DFT results

| Formula | Symmetry | Functional | Result |
|---|---|---|---|
| nickel iron selenide (Ni2FeSe2) | No. 72 | r2SCAN meta-GGA | unit cell volume 302.6 Å³; number of atoms in the cell 20 |
| HgTe | F-43m | PET-OMat-S+D3(BJ) (machine-learned potential) | unit cell volume 281.4 Å³; number of formula units Z 4 |
| VP2O7 | No. 8 | DFT (PBE) | unit cell volume 382.8 Å³; number of atoms in the cell 40; volume per atom 9.570 Å³ |
| Sn7Si | P-43m | GFN1-xTB (tight binding) | cell volume 259.7 Å³; number of formula units Z 1; volume per atom 32.47 Å³ |
| In2NP | No. 26 | SevenNet-l3i5 (machine-learned potential) | cell volume V (Z = 2) 164.3 Å³ |
| strontium indium nitride (SrInN) | No. 129 | DFT (PBEsol) | unit cell volume 121.6 Å³; number of formula units Z 2 |
| SnAsTe3 | No. 11 | DFT (PBEsol) | conventional cell volume 302.8 Å³; number of formula units Z 2; volume per atom 30.28 Å³ |
| Sr-Ca-Pt compound Sr2Ca6Pt | No. 225 | r2SCAN meta-GGA | unit cell volume (Z = 4) 1504 Å³ |
| Sn3Sb2Se3Te3 | No. 12 | DFT (PBEsol) | unit-cell volume (22 atoms) 637.1 Å³ |
| α-molybdenum diboride | - | PET-MAD-S 1.6 (machine-learned potential) | conventional cell volume 26.27 Å³; number of formula units Z 1 |
| potassium sodium copper oxide (KNa2CuO2) | No. 107 | r2SCAN meta-GGA | unit-cell volume (12 atoms) 201.0 Å³; volume per atom 16.75 Å³ |
| Gd-Ni-In compound GdNiIn2 | No. 63 | PET-OMat-S (machine-learned potential) | unit cell volume 341.1 Å³; number of atoms in the cell 16 |
| W3MoS8 | Imm2 | PBE+D3(BJ) | unit cell volume (24 atoms) 417.7 Å³ |
| Y3Co4Ge2Si2 | No. 139 | r2SCAN meta-GGA | cell volume (Z = 2) 365.2 Å³; volume per atom 16.60 Å³ |
| thallium mercury chloride (TlHgCl3) | No. 62 | HSE06+D3 | cell volume V (Z = 4) 555.0 Å³ |
| Mg-Cu-Al compound Mg2CuAl3 | No. 194 | r2SCAN meta-GGA | volume of the unit cell 201.8 Å³; number of formula units Z 2 |